DFT results

r2SCAN meta-GGA gives hexagonal Hf2 Sc1 Zn6 (P6/mmm, No. 191) (remark: metallic, and in good metals electrons carry most of the heat) a Pugh's ductility index (B/G) of 1.47, a P-wave velocity VP of 4.89 km s⁻¹, a vt of 2.92 km s⁻¹, an average speed of sound of 3.23 km s⁻¹, a Debye temperature (ΘD) of 376 K and a minimum lattice thermal conductivity of 0.91 W/mK.